First-principles data

compound	space group	functional	remark	result
CaSc2Pd9	R-3m	r²SCAN	-	cell volume (hexagonal axes, Z = 3) 629.6 Å³
SbS	P-3m1	r2SCAN+D3(BJ)	-	cell volume 306.8 Å³; number of atoms in the cell 12
SnH	P-3m1	r2SCAN+rVV10	-	cell volume (Z = 2) 91.86 Å³
LiScSe2	P-421m, tetragonal	PET-OMat-S (machine-learned potential)	-	cell volume 170.2 Å³; number of formula units Z 2
AlTa3C2	P63/mmc, hexagonal	PET-OMat-S (machine-learned potential)	-	cell volume 161.2 Å³; number of formula units Z 2
MoNbTi2S8	P3m1, trigonal	PBE+D3(BJ)	-	cell volume 217.2 Å³; number of formula units Z 1
TiZrSi	Cmcm	PET-OMAD-S (machine-learned potential)	-	cell volume (Z = 4) 208.4 Å³
Cu3Ru	Cmmm, orthorhombic	vdW-DF2	-	cell volume (Z = 2) 110.1 Å³
NbWS3Se	P3m1	r2SCAN+D3(BJ)	-	cell volume 115.8 Å³; number of atoms in the cell 6
SnGeBi2S5	R3m	vdW-DF3-opt1	-	cell volume (hexagonal axes, Z = 3) 658.9 Å³
Pt6PdCoGe4	Pm, monoclinic	SevenNet-0 (machine-learned potential)	doubtful: it relaxed to a cell whose proportions differ from the given one's by over 8%	cell volume 187.1 Å³; number of formula units Z 1; volume per atom 15.59 Å³
AuIr2Zr	P4/mmm, tetragonal	GGA-PBEsol	-	cell volume (4 atoms) 63.60 Å³; volume per atom 15.90 Å³
PbFe2HfO6	R3	PET-OMat-S (machine-learned potential)	-	cell volume (hexagonal axes, Z = 3) 374.0 Å³; volume per atom 12.47 Å³
stannite SnHgCu2Se4	I-42m, tetragonal	HISS	-	cell volume 392.7 Å³; number of atoms in the cell 16; volume per atom 24.55 Å³
CrNiAg2F7 weberite	-	r2SCAN+U	-	cell volume (44 atoms) 573.3 Å³
GaBP2	P3m1, trigonal	GGA-PBEsol	-	cell volume (Z = 1) 62.28 Å³; volume per atom 15.57 Å³
WTaC2	C2/m, monoclinic	GGA-PBEsol	-	cell volume 254.1 Å³; number of formula units Z 6
LiAg2In2	R-3m	GGA-PBE	-	cell volume (hexagonal axes, Z = 3) 303.8 Å³
Ba2Ca2PBiS	I4mm, tetragonal	MACE-MPA-0+D3(BJ) (machine-learned potential)	-	cell volume (Z = 2) 456.8 Å³
Cd6ZrO8	Fm-3m	MACE-MPA-0 (machine-learned potential)	-	cell volume (Z = 4) 870.8 Å³; volume per atom 14.51 Å³
wurtzite GaP	P63mc, hexagonal	AM05	-	cell volume 81.99 Å³; number of atoms in the cell 4
MgGeN2	R-3m, rhombohedral	GGA-PBEsol	-	cell volume (hexagonal axes) 113.7 Å³; number of formula units Z 3
AuCu3-type Pd3La	-	GGA-PBEsol	-	cell volume 71.50 Å³; number of formula units Z 1
NiCoBa2Te4	P4mm, tetragonal	GGA-PBE	-	cell volume (Z = 1) 235.7 Å³